Calculated properties

Hg2BeF6 in I-42m
functional: r2SCAN+rVV10
conventional cell volume (Z = 2): 238.0 Å³
volume per atom: 13.22 Å³

Mn5Os in Amm2
functional: r2SCAN
unit cell volume: 133.4 Å³
number of formula units Z: 2

Zn4Hg5S3Te6 in P1
functional: r2SCAN
volume of the unit cell (Z = 1): 523.5 Å³

Hf3V2Se10 in P-3m1
functional: PBE+D3(BJ)
unit-cell volume: 331.2 Å³
number of atoms in the cell: 15
volume per atom: 22.08 Å³

TiNbB4 in P6/mmm
functional: r2SCAN
unit cell volume: 53.16 Å³
number of formula units Z: 1

CoZn5 in R32
functional: PBEsol
unit-cell volume (hexagonal axes): 229.4 Å³
number of formula units Z: 3

Fe2RhSi in R-3m
functional: r2SCAN
volume of the conventional unit cell (hexagonal axes): 287.8 Å³
number of formula units Z: 6
volume per atom: 11.99 Å³

Ta6NiAl in Pm-3
functional: PET-OMat-S (machine-learned potential)
unit cell volume (Z = 1): 136.1 Å³

CaAuAgIn in F-43m
functional: HSE06
unit-cell volume: 347.8 Å³
number of atoms in the cell: 16

MgCu4P2 in P42/mnm
functional: r2SCAN
unit cell volume (Z = 2): 189.4 Å³

MoRhB in Pnma
functional: r2SCAN
unit cell volume (Z = 4): 139.4 Å³

BaIn2 in Imma
functional: SevenNet-l3i5 (machine-learned potential)
unit cell volume: 405.8 Å³
number of atoms in the cell: 12

WOF4 in I4
functional: r2SCAN+rVV10
cell volume: 157.8 Å³
number of atoms in the cell: 12

Ti3C2F in P-4m2
functional: PET-OMat-S (machine-learned potential)
unit cell volume: 69.54 Å³
number of atoms in the cell: 6

CoAuIn in P3m1
functional: PBEsol
cell volume V: 94.72 Å³
number of atoms in the cell: 6

Cm3CdO4 in Pm-3m
functional: r2SCAN
remark: not the ground state
cell volume: 123.6 Å³
number of atoms in the cell: 8

Ba2Hf13O22 in Cmce
functional: r2SCAN
cell volume V (Z = 4): 1943 Å³

TlPbI3 in Cmcm
functional: PBEsol
unit cell volume (20 atoms): 793.1 Å³

Zn2SSe in P3m1
functional: Stillinger-Weber (force field)
unit cell volume: 85.70 Å³
number of formula units Z: 1

CaZrP2 in R3m
functional: r2SCAN
cell volume (hexagonal axes): 260.1 Å³
number of atoms in the cell: 12

potassium tin tribromide in Cmcm
functional: PBEsol
volume of the unit cell (Z = 4): 658.5 Å³

Ca6In2O in Fm-3m
functional: r2SCAN
conventional cell volume (Z = 4): 986.6 Å³

Nb8Mn3Fe5 in Pm-3m
functional: PBEsol
unit cell volume: 222.3 Å³
number of formula units Z: 1

MgSc2C2 in P-6m2
functional: PET-OMat-S (machine-learned potential)
cell volume V: 78.79 Å³
number of formula units Z: 1